DFT results

compound & space group & case & method & remark & result \\
\hline
Ca4P6N12S & I-43m & CB electrons & r2SCAN with spin–orbit coupling & - & maximum power factor divided by relaxation time at 300 K 4.7 ×10¹⁰ W/(m K² s); maximum power factor divided by relaxation time at 600 K 13 ×10¹⁰ W/(m K² s); maximum power factor divided by relaxation time at 900 K 22 ×10¹⁰ W/(m K² s) \\
antiperovskite Sr3PN & Pm-3m & valence-band holes & r2SCAN with spin–orbit coupling & The undoped crystal's own electrons and holes change the coefficient by 10 μV/K or more up to 10¹⁸ per cm³ at 900 K, and the second set's often at heavier doping and lower temperature too. Those values hang on the gap, and on giving electrons and holes the same relaxation time. r2SCAN usually makes a gap too narrow. HSE06 gives these bands a gap of 1.29 eV & maximum power factor divided by relaxation time at 600 K with a Seebeck coefficient magnitude of at least 100 μV/K 25 ×10¹⁰ W/(m K² s) \\
Mg2V2O7 & P-1 & electrons & r2SCAN with spin–orbit coupling & The electrons are so heavy that they may hop rather than move in bands, which the calculation assumes & maximum power factor divided by relaxation time at 300 K 4.4 ×10¹⁰ W/(m K² s); maximum power factor divided by relaxation time at 600 K 4.9 ×10¹⁰ W/(m K² s); maximum power factor divided by relaxation time at 900 K 4.5 ×10¹⁰ W/(m K² s) \\
BaMg2(AsO4)2 & R-3 & CB electrons & r2SCAN with spin–orbit coupling & - & maximum power factor divided by relaxation time at 300 K 2.8 ×10¹⁰ W/(m K² s); maximum power factor divided by relaxation time at 600 K 7.6 ×10¹⁰ W/(m K² s); maximum power factor divided by relaxation time at 900 K 13 ×10¹⁰ W/(m K² s) \\
Sn2S3 & P21/m & holes & r2SCAN with spin–orbit coupling & The undoped crystal's own electrons and holes change the coefficient by 10 μV/K or more up to 10¹⁸ per cm³ at 600 K and up to 10¹⁹ at 900 K, and the second set's often at heavier doping and lower temperature too. Those values, of which some even have their sign reversed, hang on the gap, and on giving electrons and holes the same relaxation time. r2SCAN usually makes a gap too narrow. HSE06 gives these bands a gap of 0.95 eV & maximum power factor divided by relaxation time at 600 K 15 ×10¹⁰ W/(m K² s); maximum power factor divided by relaxation time at 900 K 26 ×10¹⁰ W/(m K² s) \\
InSnF3 & Cm & CB electrons & HSE06 with spin–orbit coupling & - & maximum power factor divided by relaxation time at 300 K 20 ×10¹⁰ W/(m K² s); maximum power factor divided by relaxation time at 600 K 51 ×10¹⁰ W/(m K² s); maximum power factor divided by relaxation time at 900 K 80 ×10¹⁰ W/(m K² s) \\
Ga2Si2O7 & P21/c & electrons & HSE06 with spin–orbit coupling & - & maximum power factor divided by relaxation time at 600 K 7.3 ×10¹⁰ W/(m K² s); maximum power factor divided by relaxation time at 900 K 13 ×10¹⁰ W/(m K² s) \\
LiBaAlF6 & P21/c & CB electrons & r2SCAN with spin–orbit coupling & - & maximum power factor divided by relaxation time at 300 K 3.1 ×10¹⁰ W/(m K² s); maximum power factor divided by relaxation time at 600 K 8.6 ×10¹⁰ W/(m K² s); maximum power factor divided by relaxation time at 900 K 15 ×10¹⁰ W/(m K² s) \\
CdAlBiTe & R3m & valence-band holes & r2SCAN with spin–orbit coupling & The undoped crystal's own electrons and holes change the coefficient by 10 μV/K or more up to 10¹⁸ per cm³ at 300 K, up to 10¹⁹ at 600 K and up to 10¹⁹ at 900 K, and the second set's often at heavier doping and lower temperature too. Those values, of which some even have their sign reversed, hang on the gap, and on giving electrons and holes the same relaxation time. r2SCAN can close a real gap. HSE06 gives these bands a gap of 0.08 eV & maximum power factor divided by relaxation time at 300 K 3.1 ×10¹⁰ W/(m K² s); maximum power factor divided by relaxation time at 600 K 9.7 ×10¹⁰ W/(m K² s); maximum power factor divided by relaxation time at 900 K 18 ×10¹⁰ W/(m K² s) \\
Sr2Ta2O7 & Cmc21 & holes & HSE06 with spin–orbit coupling & - & maximum power factor divided by relaxation time at 300 K 15 ×10¹⁰ W/(m K² s); maximum power factor divided by relaxation time at 600 K 30 ×10¹⁰ W/(m K² s); maximum power factor divided by relaxation time at 900 K 41 ×10¹⁰ W/(m K² s) \\
Ba3Cu2Sc2O5S2 & I4/mmm & CB electrons & HSE06 with spin–orbit coupling & - & maximum power factor divided by relaxation time at 300 K 4.4 ×10¹⁰ W/(m K² s); maximum power factor divided by relaxation time at 600 K 17 ×10¹⁰ W/(m K² s); maximum power factor divided by relaxation time at 900 K 29 ×10¹⁰ W/(m K² s) \\
Sb2Se3 & Fdd2 & valence-band holes & HSE06 with spin–orbit coupling & - & maximum power factor divided by relaxation time at 300 K 19 ×10¹⁰ W/(m K² s); maximum power factor divided by relaxation time at 600 K 51 ×10¹⁰ W/(m K² s); maximum power factor divided by relaxation time at 900 K 74 ×10¹⁰ W/(m K² s) \\
SrMg5Bi4 & P-3m1 & valence-band holes & r2SCAN with spin–orbit coupling & The undoped crystal's own electrons and holes change the coefficient by 10 μV/K or more up to 10¹⁹ per cm³ at 300 K, up to 10²⁰ at 600 K and up to 10²⁰ at 900 K, and the second set's often at heavier doping and lower temperature too. Those values, of which some even have their sign reversed, hang on the gap, and on giving electrons and holes the same relaxation time. r2SCAN usually makes a gap too narrow. HSE06 gives these bands no gap & maximum power factor divided by relaxation time at 300 K 3.4 ×10¹⁰ W/(m K² s); maximum power factor divided by relaxation time at 600 K 9.3 ×10¹⁰ W/(m K² s); maximum power factor divided by relaxation time at 900 K 14 ×10¹⁰ W/(m K² s) \\
Cu2Ga2TeSe3 & C2 & holes & r2SCAN with spin–orbit coupling & The undoped crystal's own electrons and holes change the coefficient by 10 μV/K or more up to 10¹⁸ per cm³ at 600 K and up to 10¹⁹ at 900 K, and the second set's often at heavier doping and lower temperature too. Those values, of which some even have their sign reversed, hang on the gap, and on giving electrons and holes the same relaxation time. r2SCAN usually makes a gap too narrow. HSE06 gives these bands a gap of 1.22 eV & maximum power factor divided by relaxation time at 300 K with a Seebeck coefficient magnitude of at least 100 μV/K 7.4 ×10¹⁰ W/(m K² s) \\
BaNbVO6 & P3 & CB electrons & HSE06 with spin–orbit coupling & The electrons are so heavy that they may hop rather than move in bands, which the calculation assumes & maximum power factor divided by relaxation time at 300 K 8.9 ×10¹⁰ W/(m K² s); maximum power factor divided by relaxation time at 600 K 8.2 ×10¹⁰ W/(m K² s); maximum power factor divided by relaxation time at 900 K 7.3 ×10¹⁰ W/(m K² s) \\
ZnGe(PO4)2 & C2/m & valence-band holes & r2SCAN with spin–orbit coupling & - & maximum power factor divided by relaxation time at 300 K 5.8 ×10¹⁰ W/(m K² s); maximum power factor divided by relaxation time at 600 K 14 ×10¹⁰ W/(m K² s); maximum power factor divided by relaxation time at 900 K 21 ×10¹⁰ W/(m K² s) \\